Computed values

formula; space group; theory; result
PbTeS3; Pnma; r2SCAN+rVV10; "EFG tensor eigenvalue Vzz for Pb 7.29 ×10²¹ V/m²; asymmetry parameter of the electric field gradient at Pb 0.76; EFG tensor eigenvalue Vzz for Te -11.0 ×10²¹ V/m²; asymmetry parameter of the electric field gradient at Te 0.43"
K2NaVOF5; I4mm; r2SCAN+U; "EFG tensor eigenvalue Vzz for O -2.56 ×10²¹ V/m²; asymmetry parameter of the electric field gradient at O 0.00; modulus of the oxygen nuclear quadrupole coupling e²Qq/h 1.59 MHz; maximum oxygen nuclear quadrupole resonance (NQR) frequency 0.476 MHz"
SrHClF2; P21/m; r²SCAN; "EFG tensor eigenvalue Vzz for Sr -1.42 ×10²¹ V/m²; asymmetry parameter of the electric field gradient at Sr 0.21; modulus of the strontium nuclear quadrupole coupling e²Qq/h 10.5 MHz; maximum strontium nuclear quadrupole resonance (NQR) frequency 1.74 MHz; EFG tensor eigenvalue Vzz for H 1.64 ×10²¹ V/m²; asymmetry parameter of the electric field gradient at H 0.01"
Cu2FeCrO4; P-3m1; r2SCAN+U; "EFG tensor eigenvalue Vzz for Cu -8.13 ×10²¹ V/m²; asymmetry parameter of the electric field gradient at Cu 0.00; modulus of the copper nuclear quadrupole coupling e²Qq/h 43.3 MHz; maximum copper nuclear quadrupole resonance (NQR) frequency 21.6 MHz; EFG tensor eigenvalue Vzz for Fe 2.61 ×10²¹ V/m²; asymmetry parameter of the electric field gradient at Fe 0.00"
Mg14ZrNi; P-6m2; r²SCAN; "EFG tensor eigenvalue Vzz for Zr 2.83 ×10²¹ V/m²; asymmetry parameter of the electric field gradient at Zr 0.00; modulus of the zirconium nuclear quadrupole coupling e²Qq/h 12.0 MHz; maximum zirconium nuclear quadrupole resonance (NQR) frequency 3.61 MHz; EFG tensor eigenvalue Vzz for Ni -0.76 ×10²¹ V/m²; asymmetry parameter of the electric field gradient at Ni 0.00"
MnZn5; Amm2; r²SCAN; "EFG tensor eigenvalue Vzz for Mn -3.25 ×10²¹ V/m²; asymmetry parameter of the electric field gradient at Mn 0.32; modulus of the manganese nuclear quadrupole coupling e²Qq/h 25.9 MHz; maximum manganese nuclear quadrupole resonance (NQR) frequency 7.62 MHz"
BaNiZn2Ga; P4/mmm; r²SCAN; "EFG tensor eigenvalue Vzz for Ga -15.9 ×10²¹ V/m²; asymmetry parameter of the electric field gradient at Ga 0.00; modulus of the gallium nuclear quadrupole coupling e²Qq/h 65.9 MHz; maximum gallium nuclear quadrupole resonance (NQR) frequency 32.9 MHz"
FeGe3; P-1; r²SCAN; "EFG tensor eigenvalue Vzz for Fe 2.47 ×10²¹ V/m²; asymmetry parameter of the electric field gradient at Fe 0.57"
MnRh2Al3; P4/mmm; r²SCAN; "EFG tensor eigenvalue Vzz for Mn 2.61 ×10²¹ V/m²; asymmetry parameter of the electric field gradient at Mn 0.00; modulus of the manganese nuclear quadrupole coupling e²Qq/h 20.8 MHz; maximum manganese nuclear quadrupole resonance (NQR) frequency 6.25 MHz; EFG tensor eigenvalue Vzz for Rh 3.02 ×10²¹ V/m²; asymmetry parameter of the electric field gradient at Rh 0.00"
Y2Cu4Zn5; Immm; r²SCAN; "EFG tensor eigenvalue Vzz for Y 5.61 ×10²¹ V/m²; asymmetry parameter of the electric field gradient at Y 0.18; EFG tensor eigenvalue Vzz for Cu -2.15 ×10²¹ V/m²; asymmetry parameter of the electric field gradient at Cu 0.26; modulus of the copper nuclear quadrupole coupling e²Qq/h 11.4 MHz; maximum copper nuclear quadrupole resonance (NQR) frequency 5.78 MHz"
double perovskite Sr2ScReO6; -; r²SCAN; "EFG tensor eigenvalue Vzz for Sr -2.49 ×10²¹ V/m²; asymmetry parameter of the electric field gradient at Sr 0.58; modulus of the strontium nuclear quadrupole coupling e²Qq/h 18.4 MHz; maximum strontium nuclear quadrupole resonance (NQR) frequency 2.98 MHz; EFG tensor eigenvalue Vzz for Sc -1.79 ×10²¹ V/m²; asymmetry parameter of the electric field gradient at Sc 0.38"
BaPd2SnAs; I4/mmm; r²SCAN; "EFG tensor eigenvalue Vzz for Ba 1.17 ×10²¹ V/m²; asymmetry parameter of the electric field gradient at Ba 0.00; modulus of the barium nuclear quadrupole coupling e²Qq/h 6.70 MHz; maximum barium nuclear quadrupole resonance (NQR) frequency 3.35 MHz; EFG tensor eigenvalue Vzz for Sn -15.2 ×10²¹ V/m²; asymmetry parameter of the electric field gradient at Sn 0.00"
Te2SO7; Pmn21; r2SCAN+rVV10; "EFG tensor eigenvalue Vzz for Te -45.0 ×10²¹ V/m²; asymmetry parameter of the electric field gradient at Te 0.16; EFG tensor eigenvalue Vzz for S -2.06 ×10²¹ V/m²; asymmetry parameter of the electric field gradient at S 0.48; modulus of the sulfur nuclear quadrupole coupling e²Qq/h 3.45 MHz; maximum sulfur nuclear quadrupole resonance (NQR) frequency 1.79 MHz"
K2TlCdCl5; Immm; r2SCAN+rVV10; "EFG tensor eigenvalue Vzz for K -1.46 ×10²¹ V/m²; asymmetry parameter of the electric field gradient at K 0.23; modulus of the potassium nuclear quadrupole coupling e²Qq/h 2.13 MHz; maximum potassium nuclear quadrupole resonance (NQR) frequency 1.07 MHz; EFG tensor eigenvalue Vzz for Tl 3.72 ×10²¹ V/m²; asymmetry parameter of the electric field gradient at Tl 0.63"
Hf2W2C3; C2/m; r²SCAN; "EFG tensor eigenvalue Vzz for Hf 9.43 ×10²¹ V/m²; asymmetry parameter of the electric field gradient at Hf 0.36; modulus of the hafnium nuclear quadrupole coupling e²Qq/h 768 MHz; maximum hafnium nuclear quadrupole resonance (NQR) frequency 162 MHz; EFG tensor eigenvalue Vzz for W -33.1 ×10²¹ V/m²; asymmetry parameter of the electric field gradient at W 0.15"
Ag3Ni3TeO8; C2/m; r2SCAN+U; "EFG tensor eigenvalue Vzz for Te -14.5 ×10²¹ V/m²; asymmetry parameter of the electric field gradient at Te 0.21"
NaB3H8; Pmn21; r2SCAN+rVV10; "EFG tensor eigenvalue Vzz for Na -0.24 ×10²¹ V/m²; asymmetry parameter of the electric field gradient at Na 0.32; modulus of the sodium nuclear quadrupole coupling e²Qq/h 0.605 MHz; maximum sodium nuclear quadrupole resonance (NQR) frequency 0.308 MHz"
RbBiHgF6; P312; r²SCAN; "EFG tensor eigenvalue Vzz for Rb 0.39 ×10²¹ V/m²; asymmetry parameter of the electric field gradient at Rb 0.00; modulus of the rubidium nuclear quadrupole coupling e²Qq/h 1.27 MHz; maximum rubidium nuclear quadrupole resonance (NQR) frequency 0.633 MHz; EFG tensor eigenvalue Vzz for Bi 10.9 ×10²¹ V/m²; asymmetry parameter of the electric field gradient at Bi 0.00"
FeOF; Pmn21; r2SCAN+U; "EFG tensor eigenvalue Vzz for F -8.10 ×10²¹ V/m²; asymmetry parameter of the electric field gradient at F 0.53"
AgZn7; Fm-3m; r²SCAN; EFG tensor eigenvalue Vzz for Ag 0.00 ×10²¹ V/m²
Tl6IBr3F2; C2/m; r2SCAN+rVV10; "EFG tensor eigenvalue Vzz for I -19.7 ×10²¹ V/m²; asymmetry parameter of the electric field gradient at I 0.16; modulus of the iodine nuclear quadrupole coupling e²Qq/h 327 MHz; maximum iodine nuclear quadrupole resonance (NQR) frequency 97.7 MHz; EFG tensor eigenvalue Vzz for F 1.64 ×10²¹ V/m²; asymmetry parameter of the electric field gradient at F 0.17"
CsIn2Cl3; Pmc21; r2SCAN+rVV10; "EFG tensor eigenvalue Vzz for Cs -3.49 ×10²¹ V/m²; asymmetry parameter of the electric field gradient at Cs 0.26; modulus of the cesium nuclear quadrupole coupling e²Qq/h 0.289 MHz; maximum cesium nuclear quadrupole resonance (NQR) frequency 0.062 MHz"
Cs2AsBr5; I4mm; r2SCAN+rVV10; "EFG tensor eigenvalue Vzz for Cs 2.49 ×10²¹ V/m²; asymmetry parameter of the electric field gradient at Cs 0.75; modulus of the cesium nuclear quadrupole coupling e²Qq/h 0.206 MHz; maximum cesium nuclear quadrupole resonance (NQR) frequency 0.042 MHz; EFG tensor eigenvalue Vzz for As -5.71 ×10²¹ V/m²; asymmetry parameter of the electric field gradient at As 0.00"
RbKUCl6; P-31c; r2SCAN+U; "EFG tensor eigenvalue Vzz for Rb 1.20 ×10²¹ V/m²; asymmetry parameter of the electric field gradient at Rb 0.00; modulus of the rubidium nuclear quadrupole coupling e²Qq/h 3.86 MHz; maximum rubidium nuclear quadrupole resonance (NQR) frequency 1.93 MHz; EFG tensor eigenvalue Vzz for K 0.79 ×10²¹ V/m²; asymmetry parameter of the electric field gradient at K 0.00"
MgRh2Zn; P4/mmm; r²SCAN; "EFG tensor eigenvalue Vzz for Zn 0.41 ×10²¹ V/m²; asymmetry parameter of the electric field gradient at Zn 0.00; modulus of the zinc nuclear quadrupole coupling e²Qq/h 1.20 MHz; maximum zinc nuclear quadrupole resonance (NQR) frequency 0.361 MHz"
Sr(OH)At; Pnma; r²SCAN; "EFG tensor eigenvalue Vzz for Sr 7.96 ×10²¹ V/m²; asymmetry parameter of the electric field gradient at Sr 0.81; modulus of the strontium nuclear quadrupole coupling e²Qq/h 58.7 MHz; maximum strontium nuclear quadrupole resonance (NQR) frequency 9.25 MHz; EFG tensor eigenvalue Vzz for O 13.1 ×10²¹ V/m²; asymmetry parameter of the electric field gradient at O 0.01"
Ca5GaBi6; C2/m; r2SCAN+rVV10; "EFG tensor eigenvalue Vzz for Ga 2.28 ×10²¹ V/m²; asymmetry parameter of the electric field gradient at Ga 0.86; modulus of the gallium nuclear quadrupole coupling e²Qq/h 9.43 MHz; maximum gallium nuclear quadrupole resonance (NQR) frequency 5.27 MHz"
TiFe2P2; P-3m1; r²SCAN; "EFG tensor eigenvalue Vzz for P 2.14 ×10²¹ V/m²; asymmetry parameter of the electric field gradient at P 0.04"
MgHf3Zr4N8; R-3m; r²SCAN; "EFG tensor eigenvalue Vzz for Mg 0.05 ×10²¹ V/m²; asymmetry parameter of the electric field gradient at Mg 0.00; modulus of the magnesium nuclear quadrupole coupling e²Qq/h 0.247 MHz; maximum magnesium nuclear quadrupole resonance (NQR) frequency 0.074 MHz; EFG tensor eigenvalue Vzz for Hf 2.34 ×10²¹ V/m²; asymmetry parameter of the electric field gradient at Hf 0.93"
CaPd2In4; Pnma; r²SCAN; "EFG tensor eigenvalue Vzz for Ca 1.84 ×10²¹ V/m²; asymmetry parameter of the electric field gradient at Ca 0.45; modulus of the calcium nuclear quadrupole coupling e²Qq/h 1.81 MHz; maximum calcium nuclear quadrupole resonance (NQR) frequency 0.380 MHz"
Dy2Ni2Al; Immm; r²SCAN; "EFG tensor eigenvalue Vzz for Ni 5.09 ×10²¹ V/m²; asymmetry parameter of the electric field gradient at Ni 0.08; modulus of the nickel nuclear quadrupole coupling e²Qq/h 20.0 MHz; maximum nickel nuclear quadrupole resonance (NQR) frequency 9.99 MHz; EFG tensor eigenvalue Vzz for Al 1.96 ×10²¹ V/m²; asymmetry parameter of the electric field gradient at Al 0.62"
Fe5Rh; P4/mmm; r²SCAN; "EFG tensor eigenvalue Vzz for Rh 0.95 ×10²¹ V/m²; asymmetry parameter of the electric field gradient at Rh 0.00"